DFT results

With r2SCAN+rVV10 and r2SCAN, we obtain for InSnAsSe (P3m1) (remark: signs depend on the cell's orientation) a piezoelectric strain coefficient d$_{15}$ of -1.2 pC/N, a piezoelectric strain coefficient d$_{22}$ of 0.9 pC/N, a piezoelectric strain coefficient d$_{31}$ of 2.6 pC/N and a piezoelectric strain coefficient d$_{33}$ of -6.8 pC/N. With r2SCAN meta-GGA, we obtain for GaZnON (#26) (remark: signs depend on the cell's orientation) a piezoelectric strain coefficient d$_{15}$ of 5.9 pC/N, a piezoelectric strain coefficient d$_{24}$ of 5.9 pC/N, a piezoelectric strain coefficient d$_{31}$ of 2.7 pC/N, a piezoelectric strain coefficient d$_{32}$ of 2.4 pC/N and a piezoelectric strain coefficient d$_{33}$ of -3.9 pC/N.